Computed values

tetragonal TiTa2W5 in No. 139 by PET-OMat-S (machine-learned potential) => unit cell volume (16 atoms) 265.2 Å³